Within GGA-PBEsol, GaBAsSb [Pmm2] is found to have a unit cell volume of 81.17 Å³, a number of formula units Z of 1 and a volume per atom of 20.29 Å³. Within PBEsol+D3(BJ), zinc-blende cadmium monosulfide [F-43m] is found to have a volume of the conventional unit cell of 194.0 Å³ and a number of formula units Z of 4. MgHg2SSe2 [Immm] was studied in PET-MAD-S 1.6 (machine-learned potential), where its cell volume equals 266.9 Å³ and its number of atoms in the cell equals 12. Within vdW-DF, 2H-AlCuO2 [P63/mmc] is found to have a volume of the unit cell of 84.91 Å³ and a number of formula units Z of 2.